At the r²SCAN shifted to the HSE06 gap level, TlScS2 (space group R-3m) shows a refractive index at long wavelengths of 2.70, an electronic permittivity of 7.30, a refractive index at 589 nm of 2.92, a birefringence at long wavelengths of 0.111, a birefringence at 589 nm of 0.140 and an onset of direct absorption at 1 per μm of 3.12 eV.
According to r²SCAN shifted to the HSE06 gap, Y5Pa2O12 (space group C2/m) has a refractive index at long wavelengths of 2.09, an electronic permittivity of 4.38, a refractive index at 589 nm of 1.73, a birefringence at long wavelengths of 0.315, a birefringence at 589 nm of 0.664 and an onset of direct absorption at 1 per μm of 1.67 eV.
At the r²SCAN+U shifted to the HSE06 gap level, LiBaTiF6 (space group C2/c) shows a refractive index at long wavelengths of 1.47, an electronic permittivity of 2.16, a refractive index at 589 nm of 1.48, a birefringence at long wavelengths of 0.012, a birefringence at 589 nm of 0.012 and a Abbe number of 76.
At the r²SCAN shifted to the HSE06 gap level, Li2Pt(OH)6 (space group P21/c) shows a refractive index at long wavelengths of 1.78, an electronic permittivity of 3.15, a refractive index at 589 nm of 1.81, a birefringence at long wavelengths of 0.040, a birefringence at 589 nm of 0.045 and a Abbe number of 37.
At the r²SCAN shifted to the HSE06 gap level, TaN (space group I4_1md) shows a refractive index at long wavelengths of 4.15, an electronic permittivity of 17.2, a refractive index at 589 nm of 5.22, a birefringence at long wavelengths of 0.215, a birefringence at 589 nm of 0.365 and an onset of direct absorption at 1 per μm of 1.43 eV. Experimentally, TaN (phase not stated) has a refractive index of 3.343 (film, at 632.8 nm).
According to r²SCAN shifted to the HSE06 gap, NaCmNb4O12 (space group I4/mmm) has a refractive index at long wavelengths of 2.24, an electronic permittivity of 5.01, a refractive index at 589 nm of 2.33, a birefringence at long wavelengths of 0.010, a birefringence at 589 nm of 0.005 and a Abbe number of 18.
At the r²SCAN shifted to the HSE06 gap level, CaCd3O4 (space group Cmmm) shows a refractive index at long wavelengths of 2.14, an electronic permittivity of 4.58, a refractive index at 589 nm of 2.25, a birefringence at long wavelengths of 0.006, a birefringence at 589 nm of 0.006 and an onset of direct absorption at 1 per μm of 2.62 eV.
At the r²SCAN+rVV10 shifted to the HSE06 gap level, As2P (space group C2/m) shows a refractive index at long wavelengths of 3.20, an electronic permittivity of 10.2, a refractive index at 589 nm of 3.85, a birefringence at long wavelengths of 0.325, a birefringence at 589 nm of 0.557 and an onset of direct absorption at 1 per μm of 1.86 eV.
According to r²SCAN shifted to the HSE06 gap, YCuF5 (space group C2/c) has a refractive index at long wavelengths of 1.45, an electronic permittivity of 2.11, a refractive index at 589 nm of 1.46, a birefringence at long wavelengths of 0.042, a birefringence at 589 nm of 0.046 and a Abbe number of 79.
According to r²SCAN shifted to the HSE06 gap, huntite-type ErAl3(BO3)4 has a refractive index at long wavelengths of 1.71, an electronic permittivity of 2.94, a refractive index at 589 nm of 1.73, a birefringence at long wavelengths of 0.060, a birefringence at 589 nm of 0.061 and a Abbe number of 80.
At the r²SCAN shifted to the HSE06 gap level, SrVSeO6 (space group P-31c) shows a refractive index at long wavelengths of 2.00, an electronic permittivity of 4.02, a refractive index at 589 nm of 2.08, a birefringence at long wavelengths of 0.207, a birefringence at 589 nm of 0.268 and a Abbe number of 14.
At the r²SCAN+U shifted to the HSE06 gap level, Ni3Cr2O8 (space group C222_1) shows a refractive index at long wavelengths of 2.50, an electronic permittivity of 6.24, a refractive index at 589 nm of 3.27, a birefringence at long wavelengths of 0.093, a birefringence at 589 nm of 0.757 and an onset of direct absorption at 1 per μm of 1.90 eV.